Crystal	Space group	System	Functional	Remark	Result
NiAsS	P213	(110) surface, ending in S over Ni2AsS	r2SCAN	-	E_surf 0.92 J m-2
Dy2CdGe2	P4/mbm	electrons	r2SCAN + spin-orbit coupling	The undoped crystal's own electrons and holes change the coefficient by 10 μV/K or more up to 10²¹ per cm³ at 300 K, up to 10²¹ at 600 K and up to 10²¹ at 900 K, and the second set's often at heavier doping and lower temperature too. Those values, of which some even have their sign reversed, hang on the overlap, and on giving electrons and holes the same relaxation time. r2SCAN can close a real gap. In the DFT code and without spin-orbit coupling, HSE06 gives these bands no gap	Seebeck coefficient (1e+18 cm⁻³ doping, 900 K) 6 μV K⁻¹; Seebeck coefficient (1e+19 cm⁻³ doping, 900 K) 6 μV K⁻¹; Seebeck coefficient (1e+20 cm⁻³ doping, 900 K) 6 μV K⁻¹; Seebeck coefficient (1e+21 cm⁻³ doping, 900 K) 7 μV K⁻¹
Zr₅Si₂P₂	Cmce	-	r2SCAN	-	shortest Si–Si bond length 2.48 angstrom; shortest Zr–P distance 2.69 angstrom
NiCuZn₅	P4/mmm	-	r2SCAN	-	spectral extent of optical hyperbolicity 0.00 eV; average interband contribution to Im(ε) in the 800–2500 nm range 25
ZrMoZn₄	F-43m	-	SevenNet-0 (machine-learned potential)	without LO-TO splitting	top zone-centre optical mode 324 1/cm
CaNi₃	R-3m	-	PBEsol	-	N(E) within ~0.4 eV of EF 1.108 states/eV per atom; spin polarisation in the vicinity of the Fermi level -25.04 %; largest local magnetic moment (spin contribution) 0.329 Bohr magnetons
La₄Pd₁₂Ag	Im-3m	-	r2SCAN	-	450 nm reflectance 52 %; 550 nm reflectance 47 %; 633 nm reflectance 48 %; 650 nm reflectance 48 %
LaCuP	P63/mmc	-	SCAN	-	formation energy -1.12 eV/atom